Q: What does r²SCAN+rVV10 give for Ga2BiSb [I-42d]?
A: The shear modulus is 30 GPa and the Young's modulus (Y) is 75 GPa.